Calculated properties

formula & symmetry & functional & result \\
\hline
orthorhombic MgTaB$_4$ (magnesium tantalum boride) & #71 & r2SCAN & elastic constant C$_{44}$ 183 GPa; elastic constant C$_{55}$ 207 GPa; elastic constant C$_{66}$ 264 GPa \\
monoclinic intermetallic PdCu$_5$ & #12 & r2SCAN & elastic constant C$_{44}$ 88.5 GPa; elastic constant C$_{55}$ 47.8 GPa; elastic constant C$_{66}$ 83.0 GPa; elastic constant C$_{15}$ 26.0 GPa; elastic constant C$_{25}$ -0.6 GPa; elastic constant C$_{35}$ -25.6 GPa \\
Ba2Ag2Te3 & C2/m & r2SCAN+rVV10 & elastic constant C$_{11}$ 62.8 GPa; elastic constant C$_{12}$ 18.1 GPa; elastic constant C$_{13}$ 26.9 GPa; elastic constant C$_{22}$ 70.3 GPa; elastic constant C$_{23}$ 30.9 GPa; elastic constant C$_{33}$ 57.2 GPa \\
cadmium hexacyanoosmate(II) (Cd2Os(CN)6) & P-31m & r2SCAN & elastic constant C$_{11}$ 83.6 GPa; elastic constant C$_{12}$ 48.6 GPa; elastic constant C$_{13}$ 58.2 GPa; elastic constant C$_{33}$ 93.2 GPa; elastic constant C$_{44}$ 35.2 GPa; elastic constant C$_{15}$ -6.7 GPa \\
hexagonal WMoSe$_3$S & #187 & r2SCAN+rVV10 & elastic constant C$_{11}$ 207 GPa; elastic constant C$_{12}$ 47.8 GPa; elastic constant C$_{13}$ 11.0 GPa; elastic constant C$_{33}$ 48.5 GPa; elastic constant C$_{44}$ 15.7 GPa \\
SrCF & C2/m & r2SCAN & elastic constant C$_{11}$ 99.1 GPa; elastic constant C$_{12}$ 38.3 GPa; elastic constant C$_{13}$ 49.0 GPa; elastic constant C$_{22}$ 94.7 GPa; elastic constant C$_{23}$ 32.1 GPa; elastic constant C$_{33}$ 91.2 GPa \\
La2YZrAs4 & P2/m & r2SCAN+rVV10 & elastic constant C$_{46}$ 24.6 GPa \\
monoclinic Y$_2$Co$_2$In$_2$C (yttrium cobalt indium carbide) & #12 & r2SCAN & elastic constant C$_{11}$ 128 GPa; elastic constant C$_{12}$ 52.4 GPa; elastic constant C$_{13}$ 50.5 GPa; elastic constant C$_{22}$ 115 GPa; elastic constant C$_{23}$ 97.5 GPa; elastic constant C$_{33}$ 115 GPa \\
Ti3P-type Ta$_3$Si & - & r2SCAN & elastic constant C$_{11}$ 325 GPa; elastic constant C$_{12}$ 194 GPa; elastic constant C$_{13}$ 152 GPa; elastic constant C$_{33}$ 343 GPa; elastic constant C$_{44}$ 103 GPa; elastic constant C$_{66}$ 117 GPa \\
cubic intermetallic MgMnZn$_4$ & #216 & r2SCAN & elastic constant C$_{11}$ 155 GPa; elastic constant C$_{12}$ 49.3 GPa; elastic constant C$_{44}$ 73.4 GPa \\
La3In2Al4 & C2/m & r2SCAN & elastic constant C$_{11}$ 114 GPa; elastic constant C$_{12}$ 36.0 GPa; elastic constant C$_{13}$ 25.1 GPa; elastic constant C$_{22}$ 146 GPa; elastic constant C$_{23}$ 36.1 GPa; elastic constant C$_{33}$ 124 GPa \\
hexagonal intermetallic Hf$_2$Mn$_3$Al & #194 & r2SCAN & elastic constant C$_{11}$ 223 GPa; elastic constant C$_{12}$ 29.7 GPa; elastic constant C$_{13}$ 33.7 GPa; elastic constant C$_{33}$ 234 GPa; elastic constant C$_{44}$ 78.1 GPa \\